{"formula": "Pb(111) on SiC(10−10) (4H structure)", "xc": "r2SCAN+rVV10", "interfacial spacing d [angstrom]": 2.02}
{"formula": "Ti4CrCo3", "sg": "P4/mmm", "xc": "r2SCAN meta-GGA", "magnetic moment at the Cr site [μ_B]": -1.90}
{"formula": "SmPdHg", "sg": "P-62m", "xc": "r2SCAN meta-GGA", "energy width ΔE of the hyperbolic window [eV]": 0.00, "mean imaginary dielectric constant ε₂ due to interband transitions at wavelengths of 800 to 2500 nm": 40}
{"formula": "LaAg2Si2", "sg": "Fmmm", "xc": "r2SCAN meta-GGA", "unit-cell parameter a [angstrom]": 6.083, "length of lattice vector b [angstrom]": 6.097, "c-axis length [angstrom]": 10.66, "D_calc [g/cm3]": 6.899, "average nearest-neighbour interatomic distance [angstrom]": 2.637, "average distance d_avg from Ag to the 4 nearest atoms [angstrom]": 2.622}
{"formula": "La2MgVO6", "sg": "P21/c", "xc": "r2SCAN+U", "energy above the convex hull [meV/atom]": 0.0, "D_calc [g/cm3]": 6.21}
{"formula": "O0.6667Zr0.3333 glass", "case": "Cd at the Zr position, mean value for the sites sampled", "xc": "r2SCAN meta-GGA", "remark": "the same calculation in HSE06 failed its lab check; a learned potential made the glass", "(-1/-2) charge transition level above the VBM [eV]": 0.55, "(0/-2) charge transition level above the VBM [eV]": 0.81}
{"formula": "amorphous lanthanum zirconium oxide (Zr/(La+Zr) = 0.31)", "xc": "r2SCAN+rVV10", "remark": "a learned potential made the glass", "mean Z*_La [e]": 4.13, "mean Z*_O [e]": -2.63, "mean Z*_Zr [e]": 4.84}
{"formula": "Sc4FeCo", "sg": "I422", "xc": "GGA-PBEsol", "DOS within ~0.4 eV of E_F [states/eV per atom]": 1.157}
{"formula": "brownmillerite Ca2Al2O5", "xc": "r2SCAN meta-GGA", "K/μ": 1.82, "longitudinal sound velocity v_L [km/s]": 8.77, "speed of sound (transverse waves) [km/s]": 4.94, "v_m [km/s]": 5.50, "Θ_D [K]": 730, "κ_min [W/m·K]": 2.1}
{"formula": "Sr2Ni2In", "sg": "C2/c", "xc": "r2SCAN meta-GGA", "ρ × λ (worst axis) [×10⁻¹⁶ Ω m²]": 40.2}
{"formula": "amorphous Si37Se63", "xc": "r2SCAN+rVV10", "remark": "a learned potential made the glass; this method failed its lab check; its conductivities tend to be low", "Allen-Feldman thermal conductivity at 100 K [W/m·K]": 0.135, "Allen-Feldman thermal conductivity at 150 K [W/m·K]": 0.152, "Allen-Feldman thermal conductivity at 200 K [W/m·K]": 0.162, "Allen-Feldman thermal conductivity at 250 K [W/m·K]": 0.168, "Allen-Feldman thermal conductivity at 400 K [W/m·K]": 0.177, "Allen-Feldman thermal conductivity at 500 K [W/m·K]": 0.180}
{"formula": "B2 NiAl", "sg": "Pm-3m", "case": "[001], [110] shear strain component = +2.25%", "xc": "GGA-PBEsol", "lowest zone-centre optic mode frequency (negative when imaginary) [cm-1]": 287.7}
{"formula": "Cd2B2O5", "sg": "P-1", "xc": "GW (G₀W₀@r2SCAN)", "calculated minimum direct band gap [eV]": 5.15, "Z_VBM": 0.78, "quasiparticle residue at the bottom of the conduction band": 0.85, "calculated band gap with SOC [eV]": 5.12, "calculated direct gap E_g,dir with spin-orbit coupling included [eV]": 5.15}
{"formula": "Ca2AgGaTe4", "sg": "I-42m", "xc": "GGA-PBEsol", "remark": "doubtful", "mean electronic dielectric constant ε_∞": 7.003, "orientationally averaged refractive index in the long-wavelength limit": 2.646}
{"formula": "CaRhTeO6", "sg": "P312", "xc": "r2SCAN+rVV10", "remark": "the magnetic order is undecided", "highest magnetic moment on any atom [μ_B]": 0.50, "volume magnetization μ_0M [T]": 0.10, "E(lowest non-FM order) − E(FM) [meV per magnetic atom]": 0.0}
{"formula": "CuAu-I ordered InGaAs2", "sg": "P-4m2", "case": "Si on Ga's site next to Si on In's site, an ordered alloy", "xc": "HSE06 hybrid DFT", "remark": "Si_Ga–Si_In(+2) can rearrange into a lower defect; shallow levels aren't counted", "equilibrium charge state over the whole gap [e]": 2}